Computed values

- Au2PtSc3 [P-3m1]: PET-OMAD-S (machine-learned potential) mean linear thermal expansion coefficient at 300 K 14.63 10⁻⁶/K, mean Grüneisen parameter at 300 K 2.414, heat capacity at constant pressure at 300 K 148.32 J/(mol K), entropy at 298.15 K 268.02 J/(mol K)